crystal, symmetry, case, theory, total magnetization of the cell [μB], largest local magnetic moment (spin contribution) [μB]
MgAl₁₀O₁₆, "R3m, no. 160", "N substitutional on O (NO) (site 1 of 8), 1 out of 16", HLE17, 0.998, 0.565